Within rVV10, spinel CdIn2O4 (Fd-3m) is found to have a cell volume V of 815.4 Å³, a number of formula units Z of 8 and a volume per atom of 14.56 Å³. Within DFT-PBEsol, MnFe2B (I-4) is found to have a cell volume V (32 atoms) of 285.4 Å³. Within r2SCAN+rVV10, Ta₃CN₂ (P6̄2m, hexagonal) is found to have a unit cell volume of 65.46 Å³, a number of atoms in the cell of 6 and a volume per atom of 10.91 Å³. Within DFT-r2SCAN, perovskite NdRhO₃ (Pnma, orthorhombic) is found to have a cell volume V of 243.6 Å³ and a number of atoms in the cell of 20. Within DFT-r2SCAN, titanium niobium tantalum oxide (TiNb₂TaO₈) (Pm, monoclinic) is found to have a cell volume of 138.3 Å³, a number of formula units Z of 1 and a volume per atom of 11.52 Å³. BaSrTe₂O₈ (P3̄m1, trigonal) was studied in DFT-r2SCAN, where its volume of the unit cell equals 246.7 Å³ and its number of formula units Z equals 1. GeC₃ (P4̄m2, tetragonal) was studied in GFN1-xTB (tight binding), where its volume of the conventional unit cell equals 34.49 Å³ and its number of atoms in the cell equals 4. SbNbSe₄ (P2/m, monoclinic) was studied in PBE+D3(BJ), where its unit-cell volume (Z = 1) equals 144.5 Å³ and its volume per atom equals 24.08 Å³.